DFT results

BaSbO2Cl (Cmcm); r²SCAN; elastic constant C11: 97.9 GPa; elastic constant C12: 29.4 GPa; elastic constant C13: 25.8 GPa; elastic constant C22: 48.5 GPa; elastic constant C23: 29.6 GPa; elastic constant C33: 160 GPa
FeAs4 (C2221); r²SCAN; elastic constant C11: 267 GPa; elastic constant C12: 69.1 GPa; elastic constant C13: 34.1 GPa; elastic constant C22: 219 GPa; elastic constant C23: 30.2 GPa; elastic constant C33: 250 GPa
TiW3P4 (Pm); r²SCAN; elastic constant C46: 1.0 GPa
HfZrCu2Sn4 (P4mm); r²SCAN; elastic constant C11: 162 GPa; elastic constant C12: 78.5 GPa; elastic constant C13: 76.9 GPa; elastic constant C33: 141 GPa; elastic constant C44: 43.9 GPa; elastic constant C66: 66.8 GPa
Sr2CaPd3Pt6 (R-3m); r²SCAN; elastic constant C11: 227 GPa; elastic constant C12: 106 GPa; elastic constant C13: 91.6 GPa; elastic constant C33: 225 GPa; elastic constant C44: 47.8 GPa; elastic constant C14: 6.8 GPa
LaPtCu (P-6m2); r²SCAN; elastic constant C11: 142 GPa; elastic constant C12: 124 GPa; elastic constant C13: 67.4 GPa; elastic constant C33: 108 GPa; elastic constant C44: 22.0 GPa
samsonite (Ag4MnSb2S6); r²SCAN; elastic constant C44: 21.5 GPa; elastic constant C55: 19.9 GPa; elastic constant C66: 18.7 GPa; elastic constant C15: 5.8 GPa; elastic constant C25: -3.1 GPa; elastic constant C35: 3.9 GPa
Fe2Ni6Rh (C2/m); r²SCAN; elastic constant C44: 148 GPa; elastic constant C55: 88.5 GPa; elastic constant C66: 141 GPa; elastic constant C15: 27.0 GPa; elastic constant C25: 9.4 GPa; elastic constant C35: -37.7 GPa
η-Mo3Co3C; r²SCAN; elastic constant C11: 414 GPa; elastic constant C12: 162 GPa; elastic constant C44: 88.9 GPa
AgTeO4 (P2_1/c); r²SCAN; elastic constant C44: 135 GPa; elastic constant C55: 60.4 GPa; elastic constant C66: 56.1 GPa; elastic constant C15: 35.6 GPa; elastic constant C25: 4.6 GPa; elastic constant C35: 40.1 GPa
Zr4CuSi (P4/mcc); r²SCAN; elastic constant C11: 175 GPa; elastic constant C12: 95.3 GPa; elastic constant C13: 90.4 GPa; elastic constant C33: 157 GPa; elastic constant C44: 53.6 GPa
Sr3Se2S (Immm); r2SCAN+rVV10; elastic constant C44: 24.1 GPa; elastic constant C55: 49.6 GPa; elastic constant C66: 24.3 GPa
CaLaPdZn (Amm2); r²SCAN; elastic constant C44: 17.5 GPa; elastic constant C55: 23.1 GPa; elastic constant C66: 23.0 GPa
BiAuCl6 (P-1); r2SCAN+rVV10; elastic constant C24: -0.3 GPa; elastic constant C25: 0.4 GPa; elastic constant C26: 0.6 GPa; elastic constant C34: 2.1 GPa; elastic constant C35: 1.0 GPa; elastic constant C36: 0.0 GPa
Y2CoNiAl4 (Amm2); r²SCAN; elastic constant C11: 172 GPa; elastic constant C12: 82.5 GPa; elastic constant C13: 56.8 GPa; elastic constant C22: 175 GPa; elastic constant C23: 65.3 GPa; elastic constant C33: 131 GPa
Ca2Cu3AgGe4 (P-4m2); r²SCAN; elastic constant C11: 118 GPa; elastic constant C12: 51.5 GPa; elastic constant C13: 72.0 GPa; elastic constant C33: 131 GPa; elastic constant C44: 28.3 GPa; elastic constant C66: 33.0 GPa